Calculated properties

Crystal; Symmetry; Theory; Electron mass (in the ab plane) [m_e]; Electron mass (along c) [m_e]
TlScGeBr6; P312, No. 149; r2SCAN+rVV10; 10; 4.3
NaTl2AlF6; R-3m, No. 166; r2SCAN; 0.97; 2.5